DFT results

At the PBEsol level, tetragonal CdIn$_{2}$Se$_{4}$ (I$\bar{4}$2m, no. 121) shows a cell volume V (Z = 2) of 392.1 Å³.

According to MACE-MPA-0 (machine-learned potential), cubic Au$_{7}$Cu (Fm$\bar{3}$m, no. 225) has a unit cell volume of 558.8 Å³ and a number of atoms in the cell of 32.

According to r²SCAN, monoclinic NaBiO$_{2}$ (P2$_{1}$/m, no. 11) has a unit-cell volume of 145.0 Å³ and a number of atoms in the cell of 8.

At the r²SCAN level, trigonal BeZn$_{3}$Te$_{4}$ (P3m1, no. 156) shows a unit cell volume (8 atoms) of 216.9 Å³ and a volume per atom of 27.11 Å³.

At the PBEsol level, BeAg2SnTe4 (P1) shows a unit cell volume of 470.4 Å³, a number of formula units Z of 2 and a volume per atom of 29.40 Å³.

According to PW91, V6SbN2 (P312) has a unit-cell volume (9 atoms) of 122.1 Å³ and a volume per atom of 13.57 Å³.

According to r²SCAN, orthorhombic FeCo$_{5}$ (Cmmm, no. 65) has a volume of the unit cell (12 atoms) of 133.3 Å³.

At the EAM (force field) level, TiW2 (Cmmm) shows a unit-cell volume (Z = 4) of 197.2 Å³ and a volume per atom of 16.43 Å³.

At the r2SCANh level, Ca4ScO4N (I4/mmm) shows a unit-cell volume (20 atoms) of 263.6 Å³.

At the PBEsol level, orthorhombic La$_{2}$CdPbO$_{4}$Br$_{2}$ (Amm2, no. 38) shows a unit-cell volume of 425.7 Å³, a number of formula units Z of 2 and a volume per atom of 21.29 Å³.

According to rev-vdW-DF2, monoclinic VReSe$_{3}$Te (Pm, no. 6) has a unit cell volume of 128.3 Å³, a number of formula units Z of 1 and a volume per atom of 21.39 Å³.

According to r2SCAN+U, monoclinic BiCu$_{4}$Al$_{7}$O$_{16}$ (P2/m, no. 10) has a unit-cell volume (28 atoms) of 280.3 Å³ and a volume per atom of 10.01 Å³.

At the r²SCAN level, LiCuThSe3 (Cmcm) shows a volume of the conventional unit cell of 578.4 Å³ and a number of atoms in the cell of 24.

At the r²SCAN level, trigonal TaMoSi$_{2}$C$_{4}$ (P3m1, no. 156) shows a unit cell volume of 94.77 Å³ and a number of formula units Z of 1.

At the PET-MAD-S 1.6 (machine-learned potential) level, orthorhombic BeCu$_{2}$SiS$_{4}$ (Amm2, no. 38) shows a unit cell volume of 266.5 Å³, a number of atoms in the cell of 16 and a volume per atom of 16.66 Å³.

According to r²SCAN, tetragonal ScMgIn$_{2}$ (P4/mmm, no. 123) has a cell volume V of 87.28 Å³, a number of atoms in the cell of 4 and a volume per atom of 21.82 Å³.

At the HSE06 level, InAl2AsSb2 (Imm2) shows a unit-cell volume (Z = 2) of 346.1 Å³.

At the r2SCAN+U level, BiMn2O2(PO4) (Pnma) shows a unit cell volume (40 atoms) of 529.2 Å³.

At the PET-OMat-S (machine-learned potential) level, Ag2AuGe (F-43m) shows a unit cell volume (16 atoms) of 290.6 Å³.

At the r2SCAN+U+rVV10 level, HoCoFeCl7 (P-1) shows a unit cell volume (80 atoms) of 1778 Å³.

According to r2SCAN+U, Rb3Ni2AuF9 (P4/mmm) has a volume of the conventional unit cell (15 atoms) of 227.0 Å³.

At the r²SCAN level, ZrSeS (Imma) shows a unit cell volume (24 atoms) of 605.4 Å³.

According to r²SCAN, triclinic Pb$_{3}$TiO$_{5}$ (P1, no. 1) has a conventional cell volume (Z = 2) of 337.5 Å³.

According to PBE+U, BaSrHfTiO6 (Pmmm) has a unit cell volume of 136.9 Å³ and a number of formula units Z of 1.